## RbPTeSe3 in No. 12
r2SCAN+rVV10 results
interband ε_2 averaged over 800–2500 nm: 2.6

## TbTiSi in P4/nmm
DFT (r2SCAN) results
bulk modulus K: 93 GPa

## C6H10O6 in No. 5, at 6 GPa
r2SCAN+D3(BJ) results
direction-averaged hole mass m_h (harmonic mean): 1.868 m0

## CdGa2SiO6 in No. 187
DFT-PBEsol results
computed energy gap: 0.00 eV

## CsAuAl2Br8 in R-3
r2SCAN+rVV10 results
magnitude of e²qQ/h at the Al site: 0.178 MHz
position of the highest-frequency peak in the aluminum NQR spectrum: 0.053 MHz

## Cs2Cu3SnF12 in No. 14
r2SCAN shifted to the HSE06 gap results
long-wavelength refractive index: 1.47
ε_∞: 2.17
refractive index n (λ = 589 nm): 1.49
birefringence Δn at long wavelengths: 0.062
Δn at 589 nm: 0.069
Abbe number (ν_d): 62

## NiCr2O4 in No. 227
optB88-vdW results
magnetization M: 0.57 μB/atom
measured: saturation moment per atom = 0.043 μB (spinel)

## Ga4AlBN6 in No. 146
DD-RSH-CAM results
computed minimum direct band gap: 4.554 eV

## Cd gate electrode on a-HfSiO4
r2SCAN with HSE06 band edges results
remark: a learned potential made the glass; doubtful
Φ_Bp: 4.742 eV

## ordered CaI0.5Br1.5 in No. 166
r2SCAN + SOC results
hole-band spin splitting: 0.00 meV
valence-band linear Rashba/Dresselhaus spin-splitting coefficient: 0.00 eV Å
spin splitting of the conduction band: 0.00 meV
k-linear conduction-band spin-splitting coefficient: 0.00 eV Å

## C10H12N2OS2 in No. 2
hybrid DFT (HSE06) results
computed smallest direct band-gap energy E_g,dir: 3.26 eV
bandgap calculated with spin–orbit coupling (SOC): 3.10 eV

## YInI4 in C2/m
r2SCAN+rVV10 shifted to the HSE06 gap results
computed absorption onset energy minus bandgap: 0.82 eV
direct absorption edge (α = 10 μm⁻¹): 3.26 eV
direct optical absorption coefficient α at λ = 589 nm: 0.28 per μm
ideal PCE at 0.5 μm absorber thickness (direct transitions only): 8.8 %

## SrGa2B2O7 in Cmcm
DFT (r2SCAN) results
energy above the convex hull: 5 meV atom⁻¹
cohesive energy (E_coh): 5.88 eV atom⁻¹
mass density: 4.29 g/cm^3

## MgGa2SnAs4 in No. 121
r2SCAN + SOC results
remark: The undoped crystal's own electrons and holes change the coefficient by 10 μV/K or more up to 10¹⁸ per cm³ at 900 K, and the second set's often at heavier doping and lower temperature too. Those values hang on the gap, and on giving electrons and holes the same relaxation time. r2SCAN usually makes a gap too narrow. HSE06 gives these bands a gap of 1.10 eV
undoped thermopower at 600 K with ∇T along a: -462 μV/K
undoped thermopower at 900 K with ∇T along a: -305 μV/K
undoped c-axis Seebeck coefficient at 600 K: -462 μV/K
undoped c-axis Seebeck coefficient at 900 K: -297 μV/K

## Au2Cu2O3 in No. 141
DFT-PBEsol results
remark: doubtful
density of states within about 0.4 eV of the Fermi energy: 0.462 states/eV per atom
max. atomic spin moment m_s: 0.179 Bohr magnetons

## Li2TeF6 in P-31m, (11-20) surface, 10.1 Å film
PET-MAD-S 1.6 (machine-learned potential) results
surface formation energy: 0.26 J/m^2

## Ca5P8 in No. 12
DFT (r2SCAN) results
dimensionless Fröhlich coupling strength for electrons: 0.883
conduction-band polaron binding energy: 30 meV
electron polaron effective mass: 0.60 m0
valence-band Fröhlich constant: 0.988
stabilisation energy of the hole polaron: 34 meV
hole polaron effective mass: 0.82 m0

## Ho2O2(CN2) in No. 164, conduction electrons
r2SCAN + SOC results
thermoelectric power (TEP) at 600 K with doping of 1e+18 per cubic centimetre: -554 μV/K
thermoelectric power (TEP) at 600 K with doping of 1e+19 per cubic centimetre: -357 μV/K
thermoelectric power (TEP) at 600 K with doping of 1e+20 per cubic centimetre: -176 μV/K
thermoelectric power (TEP) at 600 K with doping of 1e+21 per cubic centimetre: -82 μV/K

## Y4SnGeN in No. 63
DFT (r2SCAN) results
total spin mag. moment incl. SO coupling: 0.49 μB per formula unit

## NbOF3 in Aem2
r2SCAN+rVV10 results
stiffness coefficient c11: 169 GPa
stiffness coefficient c12: 13.2 GPa
stiffness coefficient c13: 99.8 GPa
stiffness coefficient c22: 43.5 GPa
stiffness coefficient c23: 11.5 GPa
stiffness coefficient c33: 179 GPa

## TaTe2Cl6 in No. 2
r2SCAN+rVV10 results
main component V_zz of the EFG tensor at Ta: 11.3 ×10²¹ V/m²
electric field gradient asymmetry η at the tantalum nucleus: 0.32
magnitude of e²qQ/h at the Ta site: 869 MHz
position of the highest-frequency peak in the tantalum NQR spectrum: 184 MHz

## CrPS4 in No. 2, T/K = 600
r2SCAN+rVV10 results
median group velocity v_g of the heat carriers in the most thermally resistive direction: 1.1 km s⁻¹
median phonon lifetime (heat-carrying modes, minimum-κ direction): 7.4 ps

## BaGa2Bi2 in No. 139
r2SCAN+rVV10 results
main component V_zz of the EFG tensor at Ba: -6.47 ×10²¹ V/m²
electric field gradient asymmetry η at the barium nucleus: 0.00
magnitude of e²qQ/h at the Ba site: 36.9 MHz
position of the highest-frequency peak in the barium NQR spectrum: 18.5 MHz
main component V_zz of the EFG tensor at Ga: -7.31 ×10²¹ V/m²
electric field gradient asymmetry η at the gallium nucleus: 0.00

## Sm3Mg2Al in P4/mmm, (103) surface
DFT (r2SCAN) results
E_vac − E_F: 3.57 eV

## LiTa3O8 in C2/c, N on O's site, site 8f at 0.12 0.32 0.08
hybrid DFT (HSE06) results
trap level E_t − E_v (3+/2+): 1.47 eV
trap depth E_c − E_t (3+/2+): 3.51 eV

## Ir7Pd2 in No. 162, at the lattice parameters of Ir7Ni2
DFT (r2SCAN) results
density of states within about 0.2 eV of the Fermi energy: 1.011 states/eV per atom

## TaNb4VC3 in No. 8
hybrid DFT (HSE06) results
computed energy gap: 0.00 eV

## wurtzite ZnO in No. 186, complex of Na substituting for Zn and S substituting for O (Na(Zn)–S(O))
hybrid DFT (HSE06) results
metastable trap level E_t − E_v (+/0): 1.18 eV
metastable trap depth E_c − E_t (+/0): 1.35 eV
metastable trap level E_t − E_v (0/-): 0.67 eV
metastable trap depth E_c − E_t (0/-): 1.86 eV

## Zr2Ni9Al in P4/mmm
DFT (r2SCAN) results
density of states at the Fermi energy: 0.38 per eV per atom

## La2Zn7In in P-4m2
DFT (r2SCAN) results
small-sphere absorption in water over the 400–700 nm range: 19 μm²/μm³
small-sphere absorption in water over the 700–1350 nm range: 6.3 μm²/μm³

## LaBiOS2 in No. 129
r2SCAN+rVV10 results
band gap pressure coefficient: -24.9 meV/GPa
computed V(dE_g/dV): 1.60 eV
computed dE_g^dir/d ln V: 1.58 eV
B: 64.1 GPa

## MgIn2N2 in No. 166, T/K = 300
DFT (r2SCAN) results
phonon frequency below which 50% of the heat is carried for a grain size of 100 nm: 101 cm-1
phonon frequency below which 90% of the heat is carried for a grain size of 100 nm: 170 cm-1